First-principles data

We ran DFT-r2SCAN on Li2Ag2Au2InAl (P-4m2) and found that its energy of formation is -0.39 eV/atom.
When ordered Hf0.75Zr0.25Al2 (P3m1) is calculated with DFT-r2SCAN, the energy of formation is -0.54 eV/atom.